| Crystal | Space group | Case | Method | Remark | Result |
|---|---|---|---|---|---|
| CaAl2Si2-type As2BaMg2 | P-3m1 | - | r2SCAN+rVV10 | - | root-mean-square displacement of barium along the c axis at 298 K 0.095 angstrom; Ba RMS displacement ⊥ c at 298 K 0.094 angstrom; root-mean-square displacement of magnesium along the c axis at 298 K 0.094 angstrom; Mg RMS displacement ⊥ c at 298 K 0.100 angstrom; root-mean-square displacement of arsenic along the c axis at 298 K 0.086 angstrom; As RMS displacement ⊥ c at 298 K 0.087 angstrom |
| FeSi | - | (110) film, about 14 Å thick | DFT-r2SCAN | - | work function φ 4.97 eV |
| yttrium magnesium manganese oxide Y2MgMnO6 | C2/m | - | r2SCAN+U | - | magnetization M 0.00 μ_B/atom |
| strontium oxide SrO2 | C2/c | - | HSE06+BSE | - | E_b (lowest direct exciton) 2.435 eV; lowest bright exciton energy 4.618 eV; refractive index n at 589 nm with electron-hole interaction 1.855 |
| Sr4CaF10 | I4/m | at 600 K | DFT-r2SCAN | - | median free path of the heat carriers 12 nm; median velocity of the phonons responsible for heat conduction 2.8 km s⁻¹; thermal-conductivity-weighted median phonon lifetime 3.6 ps |
| Sr3Ga3Ge2TaO14 | P321 | - | r2SCAN shifted to the HSE06 gap | - | direct absorption edge (α = 1 μm⁻¹) 5.53 eV; calculated offset of the absorption onset above the band gap 0.15 eV; direct absorption edge (α = 10 μm⁻¹) 5.98 eV; direct absorption coefficient at 589 nm 0.00 per μm; ideal solar cell efficiency η (thickness L = 0.5 μm, direct absorption) 0.0 % |
| Ce-Rh-Ga compound CeRhGa | Pnma | - | DFT-r2SCAN | - | number of electrons in occupied 4s states per Ga atom 1.1; Ga 4s-band center vs. E_F (occupied states) -6.64 eV; number of electrons in occupied 4p states per Ga atom 1.9; Ga 4p-band center vs. E_F (occupied states) -2.50 eV |
| Ba3N8O6P6 | P-3 | C substituting for O (C_O) | r2SCAN with HSE06 band edges | further charges may be stable | (0/+) thermodynamic transition level above the valence band edge 1.41 eV; (0/+) thermodynamic transition level below the conduction band edge 4.62 eV; (-/0) thermodynamic transition level above the valence band edge 2.75 eV; (-/0) thermodynamic transition level below the conduction band edge 3.28 eV; (2-/-) thermodynamic transition level above the valence band edge 3.61 eV; (2-/-) thermodynamic transition level below the conduction band edge 2.42 eV |
| sodium molybdenum bromide Na2MoBr6 | R-3 | -4.5% uniaxial strain along [11-20], other dimensions held | rVV10 | - | lowest ω_opt(Γ) (< 0 if imaginary) 33.00 cm⁻¹ |
| Sc-Mg-Ag-In compound ScMgAgIn | F-43m | - | DFT-r2SCAN | - | DOS(E_F) 0.35 per eV per atom |
| Cs3S2Se2Ta | Fmm2 | - | EV93 | - | calculated band gap 2.81 eV |
| lead chromium fluoride Pb2CrF7 | P21/c | - | r2SCAN+U | - | formation enthalpy -2.79 eV/atom |
| C8GeSi7 | P3m1 | - | DFT-HSE06 | - | cell volume per atom 10.5 A^3/atom |
| O3PdTe | P21/m | - | r2SCAN+rVV10 shifted to the HSE06 gap | - | calculated offset of the absorption onset above the band gap 0.76 eV; direct absorption edge (α = 10 μm⁻¹) 3.38 eV; direct absorption coefficient at 589 nm 0.00 per μm; ideal solar cell efficiency η (thickness L = 0.5 μm, direct absorption) 6.2 % |
| strontium iron tungsten oxide Sr5Fe3W2O15 | I4/m | - | r2SCAN+U | - | number of electrons in occupied 3d states per Fe atom 5.8; Fe 3d-band center vs. E_F (occupied states) -6.35 eV; number of electrons in occupied 5d states per W atom 3.0; W 5d-band center vs. E_F (occupied states) -6.65 eV; number of electrons in occupied 2p states per O atom 5.1; O 2p-band center vs. E_F (occupied states) -4.50 eV |
| niobium bromide NbBr5 | P-1 | - | vdW-DF2 | - | lattice parameter a 6.706 angstrom; b 7.316 angstrom; lattice constant c 9.986 angstrom; unit-cell parameter α 108.64 degrees; crystallographic angle β 90.90 degrees; γ 116.26 degrees |
| MgCdI4 | R-3m | - | DFT-HSE06 | - | calculated minimum direct energy gap 3.62 eV; calculated E_g (with SOC) 2.98 eV; calculated minimum direct band gap with spin-orbit coupling 3.38 eV |
| thortveitite-type Mg2O7P2 | - | hole transport | HSE06 with spin–orbit coupling | - | max. power factor/τ (T = 300 K) 8.8 ×10¹⁰ W/(m K² s); max. power factor/τ (T = 600 K) 18 ×10¹⁰ W/(m K² s); max. power factor/τ (T = 900 K) 24 ×10¹⁰ W/(m K² s) |
| Sc-Cu-Zn compound Sc2Cu2Zn | P4/mbm | - | MACE-MPA-0 (machine-learned potential) | - | bulk modulus B_0 71 GPa |
| potassium lithium vanadium oxide KLi2VO4 | I-42m | at 2.5 GPa | DFT-PBEsol | - | lowest ω_opt(Γ) (< 0 if imaginary) 163.8 cm⁻¹; average high-frequency dielectric constant 3.318; long-wavelength index of refraction (isotropic average) 1.822; optical anisotropy Δn (n_e − n_o) 0.043 |
| BrCd2Cl5Li2 | P1 | - | DFT-HSE06 | - | lowest ω_opt(Γ) (< 0 if imaginary) 58.73 cm⁻¹ |
| C30H28S2 | P-1 | - | r2SCAN with spin–orbit coupling | - | spin-splitting energy ΔE (VB) 0.00 meV; valence-band spin-splitting strength α_v 0.00 eV Å; conduction-band spin splitting 0.00 meV; CB spin-splitting coefficient α 0.00 eV Å |
| HfOS | P4/nmm | - | DFT-r2SCAN | - | high-frequency dielectric constant ε_∞ (r2SCAN) 8.34 |
| amorphous Si0.6Ge0.4O2 on GaN | - | - | r2SCAN with hybrid band edges | a learned potential made the glass | valence band discontinuity (barrier for holes from GaN into Si0.6Ge0.4O2) 2.89 eV |